Calculated properties

r2SCAN+rVV10 with HSE06 band edges run on ScSr3P3 (P21/c), Mg substitutional on Sc, in the growth environment that most promotes this defect finished: formation energy at the VBM for charge state +3 = 0.22 eV, formation energy at the VBM for charge state +2 = 1.06 eV, formation energy at the VBM for charge state +1 = 1.08 eV, formation energy at the VBM for charge state 0 = 1.13 eV, formation energy at the VBM for charge state -1 = 1.71 eV
r2SCAN with HSE06 band edges run on HgCu2SiSe2S2 (Fmm2), Eu substitutional on Hg, in the growth environment that most promotes this defect (remark: further charges may be stable) finished: formation energy at the VBM for charge state 0 = 0.80 eV
r2SCAN with HSE06 band edges run on MgSrB2O5 (P21/c), O vacancy, crystallographic site 4e at (0.15, 0.62, 0.87), synthesis conditions most favoring the defect finished: formation energy at the VBM for charge state +2 = -4.55 eV, formation energy at the VBM for charge state +1 = -1.05 eV, formation energy at the VBM for charge state 0 = 2.18 eV, formation energy at the VBM for charge state -1 = 8.29 eV, formation energy at the VBM for charge state -2 = 14.60 eV
r2SCAN with HSE06 band edges run on ZnMg2N2 (I4/mmm), C substitutional on N, in equilibrium with the host's decomposition products finished: formation energy at the VBM for charge state +3 = 2.35 eV, formation energy at the VBM for charge state +2 = 2.66 eV, formation energy at the VBM for charge state 0 = 4.13 eV, formation energy at the VBM for charge state -1 = 5.25 eV
r2SCAN+rVV10 with HSE06 band edges run on HgIn4P4S (R3m), P on S's site, in the growth that favours it most finished: formation energy at the VBM for charge state +1 = 0.81 eV, formation energy at the VBM for charge state -1 = 1.13 eV
r2SCAN with HSE06 band edges run on ordered ZnSe0.5S0.5 (P-4m2), Li substitutional on Zn, in the growth environment that most promotes this defect (remark: further charges may be stable) finished: formation energy at the VBM for charge state +1 = 1.71 eV, formation energy at the VBM for charge state 0 = 0.94 eV, formation energy at the VBM for charge state -1 = 1.33 eV
r2SCAN with HSE06 band edges run on tricadmium silicate (P4/nmm), native O interstitial, in the growth environment that most promotes this defect finished: formation energy at the VBM for charge state +2 = 0.90 eV, formation energy at the VBM for charge state +1 = 0.47 eV, formation energy at the VBM for charge state 0 = 1.67 eV, formation energy at the VBM for charge state -2 = 6.71 eV
r2SCAN+rVV10 with HSE06 band edges run on Te2Se (P63mc), Sb substitutional on Se, in the growth environment that most promotes this defect (remark: further charges may be stable) finished: formation energy at the VBM for charge state +1 = 1.38 eV, formation energy at the VBM for charge state -1 = 1.76 eV
r2SCAN with HSE06 band edges run on zinc-blende ZnS, Cl substitutional on S, in the growth environment that most promotes this defect finished: formation energy at the VBM for charge state +1 = -1.41 eV, formation energy at the VBM for charge state 0 = 1.92 eV
r2SCAN+rVV10 with HSE06 band edges run on LaKTe2 (R-3m), Zr substitutional on La, in the growth environment that most promotes this defect (remark: further charges may be stable) finished: formation energy at the VBM for charge state +1 = -1.12 eV, formation energy at the VBM for charge state 0 = 0.41 eV, formation energy at the VBM for charge state -1 = 2.69 eV
r2SCAN+rVV10 with HSE06 band edges run on WZ indium phosphide, O substitutional on P, in the growth environment that most promotes this defect finished: formation energy at the VBM for charge state +1 = 0.82 eV, formation energy at the VBM for charge state 0 = 1.86 eV, formation energy at the VBM for charge state -1 = 3.24 eV
r2SCAN with HSE06 band edges run on BeZn4S5 (I-4m2), Li substitutional on Zn, crystallographic site 4e at (0, 0, 0.2), synthesis conditions most favoring the defect (remark: further charges may be stable) finished: formation energy at the VBM for charge state +1 = 1.44 eV, formation energy at the VBM for charge state 0 = 1.24 eV, formation energy at the VBM for charge state -1 = 1.54 eV